DFT results

La3Pd4Au2 (C2/m) by r2SCAN → mean La Bader volume 21.6 Å³, mean Pd Bader volume 22.8 Å³, mean Au Bader volume 25.5 Å³